Simulation summary

When CaMnC (P4/nmm) is calculated with r2SCAN+rVV10, the Vzz at the Ca nucleus is -3.27 ×10²¹ V/m², the η of the EFG at Ca is 0.00, the magnitude of the Ca quadrupole coupling constant is 3.23 MHz, the highest NQR transition frequency for Ca is 0.691 MHz, the Vzz at the Mn nucleus is 5.53 ×10²¹ V/m² and the η of the EFG at Mn is 0.00.
When NaAg₂IrBr₈ (P1̄, No. 2) is calculated with r2SCAN+rVV10, the silver 4d density of states at the Fermi energy per eV per silver atom is 0.30, the iridium 5d density of states at the Fermi energy per eV per iridium atom is 0.35 and the bromine 4p density of states at the Fermi energy per eV per bromine atom is 0.23.
We ran HSE06 hybrid DFT on nitrogen replacing sulfur (NS) in wurtzite-stannite copper cadmium germanium sulfide (site 2a at 0 0.7 0.35) (remark: further charges may be stable) and found that its transition level ε(0/−) measured from the VBM is 0.55 eV and its transition level ε(0/−) measured down from the CBM is 1.13 eV.
We ran r2SCAN meta-GGA on V₂Co₉Pd (P4/mmm, No. 123) and found that its resistivity–mean free path product along the worst axis is 15.2 ×10⁻¹⁶ Ω m² and its spin polarization P of the electric current is -25 %.
We ran SOGGA on Rh2IrCu3 (Amm2) and found that its near-Fermi-level density of states (DOS, window half-width ≈ 0.4 eV) is 1.097 states/eV per atom.
When the AgZnGaS₃(010) surface (Cm, No. 8) (top layer AgZnGaS₃, then AgZnGaS₃, from the bulk band edges) is calculated with HSE06 hybrid DFT, the surface electron affinity (EA) is 4.16 eV.
We ran r2SCAN meta-GGA on MgNi₁₅Ge₄ (P4/mmm, No. 123) and found that its net magnetic moment μ is 0.13 Bohr magnetons per atom.
We ran HSE06 hybrid DFT on KNaPbPt₂Ir₄B₇N₇Te₁₂ (P3, No. 143) (remark: without spin-orbit coupling) and found that its theoretical bandgap energy is 0.38 eV.
We ran r2SCAN meta-GGA on Sb₂S₂Te (R3m, No. 160) (remark: doubtful: it includes the strain energy of another functional's geometry) and found that its ΔHf is -0.20 eV per atom.
We ran r2SCAN + SOC on Zr₃Co₂Zn₉ (Immm, No. 71) and found that its spin-only saturation magnetization μ₀M_s is 0.11 T.
We ran r2SCAN+DMFT at 600 K with a fixed double counting on TiTa2C3 (Immm) and found that its relative DMFT spectral weight of the magnetic ions at the poorer gap edge (taken as 0 for no gap or a gap set by a wide band) is 0.00 %.
We ran r2SCAN meta-GGA on the YCoSi₂(001) surface (Cmcm, No. 63) (top layer YCoSi₂, then YCoSi₂) and found that its WF is 4.11 eV.
When CsKSrSi4 (P213) is calculated with r2SCAN meta-GGA, the density is 2.81 g/cm³, the energy relative to competing phases is 17 meV atom⁻¹ and the E_coh is 3.40 eV per atom.
When the (11-20) surface of SrCuBi (P63/mmc) (4.6 Å film) is calculated with r2SCAN meta-GGA, the E_surf is 0.69 J/m2.
When holes in GaPO4 (C2221) is calculated with r2SCAN + SOC (remark: The holes are so heavy that they may hop rather than move in bands, which the calculation assumes), the Seebeck coefficient S at T = 900 K and doping concentration 1e+18 cm⁻³ is 870 μV K⁻¹, the Seebeck coefficient S at T = 900 K and doping concentration 1e+19 cm⁻³ is 672 μV K⁻¹, the Seebeck coefficient S at T = 900 K and doping concentration 1e+20 cm⁻³ is 474 μV K⁻¹ and the Seebeck coefficient S at T = 900 K and doping concentration 1e+21 cm⁻³ is 275 μV K⁻¹.
When FeNiRhCu (F-43m) is calculated with r2SCAN meta-GGA, the Fe 3d PDOS per atom integrated over occupied states is 6.5, the centre of gravity of the occupied Fe 3d states with respect to the Fermi energy is -3.40 eV, the Ni 3d PDOS per atom integrated over occupied states is 8.8, the centre of gravity of the occupied Ni 3d states with respect to the Fermi energy is -1.99 eV, the Rh 4d PDOS per atom integrated over occupied states is 8.5 and the centre of gravity of the occupied Rh 4d states with respect to the Fermi energy is -2.74 eV.
When MoCu2Al (P2/m) is calculated with SevenNet-l3i5 (machine-learned potential), the lowest zone-center optical phonon frequency (negative if imaginary) is 25.54 cm-1.
We ran DFT (PBEsol) on La₄Al₃GaO₁₂ (P1̄, No. 2) and found that its ε∞ (isotropic average) is 4.831 and its orientationally averaged refractive index in the long-wavelength limit is 2.198.
When BiIn₄SnS₈ (R3m, No. 160) is calculated with r2SCAN+rVV10, the real relative permittivity (n² − k²) at 633 nm is 9.8 and the imaginary relative permittivity (2nk) at 633 nm is 3.8.
We ran r2SCAN meta-GGA on Sc₂TiO₅ (Cmc2₁, No. 36) and found that its highest principal lattice thermal conductivity (LTC) at 300 K from an r2SCAN phonon BTE calculation is 9.38 W/(m·K).
When C₂H₇B₇P₂ICl (P2₁/c, No. 14) is calculated with r2SCAN meta-GGA, the ΔHf is -0.15 eV per atom.
We ran r2SCAN with spin-orbit coupling on Sr3Fe2B4C4AsP (Aea2) (spins: c) and found that its momentum-space distance between the Weyl points closest to the Fermi energy, calculated with r2SCAN is 0.00 Å⁻¹.
We ran r2SCAN+U on the SrVO₃(111̄) surface (P2₁/m, No. 11) (top layer O, then 2 O, from the bulk band edges) and found that its surface electron affinity (EA) is 3.08 eV.
We ran r2SCAN+rVV10 on K₂MnTe₂ (Ibam, No. 72) and found that its pressure coefficient of the band gap dE_g/dP is -31.7 meV/GPa, its theoretical band gap volume deformation potential is 0.65 eV, its theoretical rate of change of the minimum vertical gap with the natural logarithm of volume is 0.43 eV, its relative change in magnetic moment per unit volumetric strain, (dM/M)/(dV/V) is 0.11 and its inverse volume compressibility is 20.6 GPa.
We ran HSE06 hybrid DFT on the Cr(SO₄)F(001) surface (C2/c, No. 15) (top layer half a plane of Cr, then O, from the bulk band edges) and found that its surface electron affinity (EA) is 5.63 eV.
We ran r2SCAN with HSE06 band edges on Ta2Co on ZnTe(001) (remark: this method failed its lab check) and found that its φBn is 1.48 eV and its φBp is 0.47 eV.
When SrAgScTe₂Se (Cmcm, No. 63) is calculated with r2SCAN+rVV10 shifted to the HSE06 gap, the theoretical absorption threshold measured from the band-gap energy is 0.38 eV, the direct-transition absorption onset at α = 10 × 10⁴ cm⁻¹ is 2.46 eV, the 589 nm absorption coefficient due to k-conserving transitions is 5.3 per μm and the ideal PCE at 0.5 μm absorber thickness (direct transitions only) is 21.5 %.
We ran r2SCAN + SOC on Co₂AgZn₃ (Cmmm, No. 65) and found that its spin-only saturation magnetization μ₀M_s is 0.45 T.
We ran r2SCAN meta-GGA on Y11Fe4Ga9 (Cmmm) and found that its theoretical bandgap energy is 0.00 eV.
When CaLaAlHfO6 (Pc) is calculated with r2SCAN meta-GGA, the V/N is 11.9 Å³/atom.
We ran a hydrogen-like model (on r2SCAN+rVV10's band mass) on interstitial Cu in Hg2Cd2ZnSe5 (I-4m2) (remark: a hydrogen-like estimate) and found that its depth of the donor charge transition level from the CBM is 0.00 eV and its min(ET − EV, EC − ET) for the deepest defect level is 0.00 eV.
We ran r2SCAN+rVV10 on BaBiSe₃ (C2/m, No. 12) (remark: elastically unstable) and found that its C46 is 7.7 GPa.